Calculated properties

| compound | symmetry | theory | remark | bulk modulus [GPa] |
|---|---|---|---|---|
| monoclinic PoSe2 | C2/m | PET-MAD-S 1.6+D3(BJ) (machine-learned potential) | - | 26 |
| tetragonal SrFeRuAs2 | I-4m2 | r2SCAN | - | 78 |
| tetragonal Ta5Fe4Co | P4/mmm | PET-OMat-S (machine-learned potential) | - | 207 |
| orthorhombic Cs2ZnSi | Cmcm | PET-MAD-S 1.6 (machine-learned potential) | - | 16 |
| MoTa2W3 | P2/m | EAM (force field) | - | 259 |
| Hf6FeIn2 | P-62m | r2SCAN | - | 113 |
| tetragonal MgAg2Zn | I-4m2 | r2SCAN | - | 86 |
| tetragonal ZrNi5Al2 | I4/mmm | r2SCAN | - | 180 |
| tetragonal TaNbS | P4/nmm | r2SCAN | - | 86 |
| orthorhombic Ga4SeS3 | Cmmm | PET-OMAD-S (machine-learned potential) | - | 69 |
| orthorhombic Na4Pd2O | Pmma | r2SCAN | - | 39 |
| Ag3SbSe2S2 | C2 | r2SCAN+rVV10 | - | 39 |
| triclinic WMoO4 | P-1 | r2SCAN | - | 255 |
| hexagonal Nd3FeGaS7 | P63 | r2SCAN | - | 63 |
| triclinic W2O2I5Br3 | P1 | rVV10 | - | 30 |
| trigonal Ca3Ag2Ge | P-3m1 | r2SCAN | - | 45 |
| tetragonal MgTaBi | P4/nmm | PET-OMat-S (machine-learned potential) | doubtful: the cell is unstable against strain in DFT | 72 |
| monoclinic Co5Zn | C2/m | r2SCAN | - | 189 |
| AgPdF3 | P21/m | r2SCAN | - | 43 |
| monoclinic Eu3Al2As4 | C2/c | r2SCAN+rVV10 | - | 54 |
| K2TlAgH4 | Imm2 | PBEsol | - | 22 |
| orthorhombic Sr3Ca3Pd4 | Amm2 | r2SCAN | - | 39 |
| CaCN2 | R-3m | r2SCAN | - | 76 |
| rhombohedral RbErS2 | R-3m | r2SCAN+rVV10 | - | 51 |